magnesium nickel oxide Mg8Ni5O14 in P-1, temperature: 300 by r2SCAN+U (remark: without scattering by spins) => phonon thermal conductivity κ_ph in the direction where it is highest, from the Boltzmann equation with r2SCAN+U at 300 K 11.28 W/(m K), average lattice thermal conductivity of the isotopically pure crystal at 300 K (BTE, r2SCAN+U) 10.85 W/(m K), κ_L along a at 300 K (BTE, r2SCAN+U) 10.93 W/(m K), r2SCAN+U phonon thermal conductivity in the b direction at 300 K from the Boltzmann transport equation 10.15 W/(m K), r²SCAN+U Boltzmann transport lattice thermal conductivity κ_lat along [001] at 300 K 11.05 W/(m K)
MoBO3 in R-3c, temperature: 300 by r2SCAN+U (remark: without scattering by spins) => phonon thermal conductivity κ_ph in the direction where it is highest, from the Boltzmann equation with r2SCAN+U at 300 K 39.13 W/(m K), average lattice thermal conductivity of the isotopically pure crystal at 300 K (BTE, r2SCAN+U) 40.60 W/(m K), κ_L along a at 300 K (BTE, r2SCAN+U) 39.13 W/(m K), r2SCAN+U phonon thermal conductivity in the b direction at 300 K from the Boltzmann transport equation 39.13 W/(m K), r²SCAN+U Boltzmann transport lattice thermal conductivity κ_lat along [001] at 300 K 34.40 W/(m K)